Heusler Co2MoSi (Fm-3m); vdW-DF-cx (remark: another spin order may be lower); total magnetic moment: 1.43 μB/formula unit
Tl3Ce2CrSe6 (C2/m); r2SCAN+rVV10; total magnetic moment per formula unit: 5.00 μB
Bi4SiSe7 (P-3m1); r2SCAN+rVV10; net magnetic moment per f.u.: 0.00 Bohr magnetons
Ti2CoH2 (I4/mmm); HSE06 (remark: another spin order may be lower); magnetic moment per formula unit: 1.06 μB
AlAu (P21/c); r²SCAN; magnetic moment: 0.00 μB per formula unit
Tl3Er (Pm-3m); PBEsol (remark: not the ground state); net magnetic moment per f.u.: 2.49 Bohr magnetons
Ni8BaAs4 (I4/m); r²SCAN; net moment per formula unit: 0.00 μB
AlMn3 (Pm-3m); r²SCAN; magnetic moment: 0.00 μB/formula unit
Ni6Fe5Ge (C2/m); PBEsol (remark: another spin order may be lower); magnetic moment per formula unit: 15.26 μB
WMnBaO6 (P312); LAK; magnetic moment: 3.00 μB/formula unit
Pt4Y (Imma); PBEsol; net magnetic moment per f.u.: 0.00 Bohr magnetons
cubic double perovskite CrSr2SbO6; r2SCAN+rVV10; magnetic moment per formula unit: 0.00 μB
Mn3BC (Cmcm); r²SCAN; magnetic moment: 7.37 μB per formula unit
NiYBC (P4/nmm); r²SCAN; net moment per formula unit: 0.00 μB
Pb4SeS3 (R-3m); r2SCAN+rVV10; total magnetic moment: 0.00 μB per formula unit
columbite-type nickel(II) niobate; r2SCAN+U; magnetic moment per formula unit: 0.00 μB